{"compound": "IrNb3(PO4)6", "space_group": "R3", "method": "r2SCAN", "maximum polar-mode LO frequency ωLO [cm-1]": 1236}